V$_2$O$_{11}$Se$_2$ (C2/c), vanadium-site vacancy by r²SCAN with HSE06 band edges -> unpaired electron count at charge +2 1, unpaired electron count at charge +1 0.00, unpaired electron count at charge 0 1, unpaired electron count at charge -1 0.00, unpaired electron count at charge -2 1
ThBaBr$_6$ (Pmma), interstitial Br by r²SCAN+rVV10 with HSE06 band edges -> unpaired electron count at charge +1 0.00, unpaired electron count at charge 0 1, unpaired electron count at charge -1 0.00
SiO$_2$ (Cc), F incorporated on the O sublattice, Wyck. 4a, frac. coords. 0.44 0.44 0.02 by r²SCAN with HSE06 band edges -> unpaired electron count at charge +1 0.00, unpaired electron count at charge 0 1, unpaired electron count at charge -1 0.00
Ca$_3$SrO$_4$ (Pm$\bar{3}$m), Ca-site vacancy by r²SCAN with HSE06 band edges -> unpaired electron count at charge -1 1, unpaired electron count at charge -2 0.00